Simulation summary

Fe-Mn compound Fe₅Mn₃ (I4/mmm) | MACE-MPA-0 (machine-learned potential) | unit cell volume (Z = 2) 178.7 Å³ | volume per atom 11.17 Å³
Zn₂SeTe (P3m1) | GGA-PBEsol | unit cell volume 100.4 Å³ | number of formula units Z 1
Mo₃B (molybdenum boride) (Cmcm) | r2SCAN meta-GGA | volume of the unit cell (16 atoms) 210.2 Å³
triclinic NdBO₃ | r2SCAN meta-GGA | cell volume 246.6 Å³ | number of formula units Z 4
hexagonal TaB₂ | GGA-PBEsol | unit cell volume 27.15 Å³ | number of atoms in the cell 3
Ga₄In₃SbAs₆ (Cm) | r2SCAN meta-GGA | volume of the unit cell 725.9 Å³ | number of formula units Z 2
Zn₆S₄TeSe (R3) | Stillinger-Weber (force field) | unit cell volume (hexagonal axes, 36 atoms) 788.2 Å³ | volume per atom 21.89 Å³
GaIn₂AsSb₂ (Pm) | PET-MAD-S 1.6 (machine-learned potential) | volume of the unit cell 368.2 Å³ | number of formula units Z 2
Hf-Co-Sn compound Hf₂CoSn (P2₁/m) | r2SCAN meta-GGA | cell volume V 155.4 Å³ | number of atoms in the cell 8 | volume per atom 19.43 Å³
ZrHf₂Se₃Te₃ (P3m1) | rev-vdW-DF2 | unit cell volume 246.0 Å³ | number of atoms in the cell 9 | volume per atom 27.34 Å³
ordered In₂Se₀.₅S₀.₅ (R3̄m) | r2SCAN meta-GGA | unit-cell volume (hexagonal axes, 36 atoms) 955.4 Å³
Sc-Zn compound ScZn₂ (P3̄m1) | optB86b-vdW | volume of the unit cell 100.7 Å³ | number of formula units Z 2